| compound | space group | method | result |
|---|---|---|---|
| YAB (YAl3(BO3)4) | R32 | HSE06+D3 | unit cell volume (hexagonal axes) 529.8 Å³; number of atoms in the cell 60 |
| layered hexagonal MoMgN2 | - | vdW-DF | unit cell volume 81.36 Å³; number of formula units Z 2 |
| U2O6H | C2/m, monoclinic | r2SCAN+U | unit cell volume (Z = 4) 572.8 Å³ |
| SiTeO5 | Pnma, orthorhombic | r2SCAN+rVV10 | unit cell volume 321.7 Å³; number of atoms in the cell 28; volume per atom 11.49 Å³ |
| CuMgP | P63mc, hexagonal | PBEsol | unit cell volume (Z = 2) 87.99 Å³; volume per atom 14.67 Å³ |
| Pt2CsS3 | R-3m, rhombohedral | optB86b-vdW | unit cell volume (hexagonal axes) 914.8 Å³; number of formula units Z 6 |
| Be4Sn4P4Bi3Sb | P1 | HSE06 | unit cell volume (16 atoms) 386.9 Å³ |
| V2CdO5Cl2 | C2/m, monoclinic | r2SCAN+rVV10 | unit cell volume (20 atoms) 328.2 Å³ |
| Ir7Ti | Fm-3m, cubic | PET-OMat-S (machine-learned potential) | unit cell volume (32 atoms) 465.3 Å³ |
| Hf3Cd2O8 | C2/m, monoclinic | r²SCAN | unit cell volume 362.4 Å³; number of formula units Z 2 |
| SrHgSn | P63mc | PBEsol | unit cell volume 167.6 Å³; number of atoms in the cell 6 |
| ordered CaZnSi0.75Ge0.25 | Imm2, orthorhombic | PET-OMat-S (machine-learned potential) | unit cell volume 511.8 Å³; number of atoms in the cell 24 |
| CdTi2 | I4/mmm, tetragonal | HISS+SOC | unit cell volume 108.4 Å³; number of atoms in the cell 6 |
| TiV2O7 | Pa-3 | r²SCAN | unit cell volume 628.8 Å³; number of atoms in the cell 40 |
| MgZn5S3Se3 | P3m1 | r²SCAN | unit cell volume (Z = 1) 260.2 Å³ |
| SrCaYAgSe4 | P2/m | r²SCAN | unit cell volume (Z = 1) 210.9 Å³ |
| ZnCu2SiS3Te | Cc, monoclinic | SevenNet-0 (machine-learned potential) | unit cell volume 653.5 Å³; number of atoms in the cell 32 |
| ordered RbK0.5Li0.5Te | Ibam, orthorhombic | r2SCAN+rVV10 | unit cell volume 913.2 Å³; number of atoms in the cell 24 |
| Ni2AuSn | F-43m | LDA | unit cell volume 227.2 Å³; number of atoms in the cell 16 |
| YLi5O4 | Pmmn, orthorhombic | r²SCAN | unit cell volume 228.4 Å³; number of atoms in the cell 20 |
| Tm6ReO12 | R-3 | r²SCAN | unit cell volume (hexagonal axes, Z = 3) 728.5 Å³ |
| thallium astatide | Fm-3m, cubic | PBEsol+SOC | unit cell volume (8 atoms) 336.4 Å³ |
| wurtzite silicon carbide | - | Tersoff (force field) | unit cell volume 39.19 Å³; number of formula units Z 2; volume per atom 9.797 Å³ |
| tetradymite-type Bi2Te2Se | R-3m | GFN1-xTB (tight binding) | unit cell volume (hexagonal axes, Z = 3) 427.4 Å³; volume per atom 28.50 Å³ |
| Cu4LaP3 | P4/nmm, tetragonal | r²SCAN | unit cell volume (16 atoms) 245.9 Å³ |
| ordered Sr0.5Ca0.5HfO3 | Cmmm, orthorhombic | r²SCAN | unit cell volume (20 atoms) 267.0 Å³; volume per atom 13.35 Å³ |
| NdMgSi2 | I41/amd | r²SCAN | unit cell volume 665.9 Å³; number of formula units Z 8; volume per atom 20.81 Å³ |
| Cd4P2Se | P-6m2, hexagonal | PET-OMAD-S (machine-learned potential) | unit cell volume (Z = 1) 188.7 Å³ |
| Ni7Pt3 | C2/m, monoclinic | r²SCAN | unit cell volume 243.1 Å³; number of atoms in the cell 20 |
| Ge2Si5C | P3m1, trigonal | GFN1-xTB (tight binding) | unit cell volume 158.2 Å³; number of formula units Z 1 |
| IrBiKO6 | P312, trigonal | r²SCAN | unit cell volume (Z = 1) 150.4 Å³; volume per atom 16.71 Å³ |
| Bi2Pb2Ca3O12 | R-3, rhombohedral | r²SCAN | unit cell volume (hexagonal axes, 57 atoms) 819.1 Å³ |